{"compound": "chromium selenide bromide", "space_group": "Pmmn, #59", "method": "r2SCAN+rVV10", "volume of the unit cell (6 atoms) [Å³]": 141.7, "volume per atom [Å³]": 23.61}
{"compound": "WZrSeTe3", "space_group": "P3m1, #156", "method": "r2SCAN+rVV10", "volume of the unit cell (Z = 1) [Å³]": 162.0, "volume per atom [Å³]": 27.00}
{"compound": "SnGe4STe4", "space_group": "Cm", "method": "PBE", "volume of the unit cell [Å³]": 553.0, "number of formula units Z": 2}
{"compound": "ZrHfMgBaO6", "space_group": "I-4, #82", "method": "PBEsol", "volume of the unit cell (Z = 2) [Å³]": 261.6}
{"compound": "TaHfTiSe6", "space_group": "P3m1, #156", "method": "r2SCAN+rVV10", "volume of the unit cell (9 atoms) [Å³]": 207.8, "volume per atom [Å³]": 23.09}
{"compound": "IrWO4", "space_group": "P2_1/c, #14", "method": "PBEsol", "volume of the unit cell [Å³]": 133.0, "number of atoms in the cell": 12, "volume per atom [Å³]": 11.09}
{"compound": "AlMgSc3", "space_group": "Cmcm, #63", "method": "r2SCAN", "volume of the unit cell [Å³]": 436.4, "number of formula units Z": 4}
{"compound": "Pd3RhSc4", "space_group": "P4/mmm, #123", "method": "vdW-DF3-opt1", "volume of the unit cell (8 atoms) [Å³]": 137.4}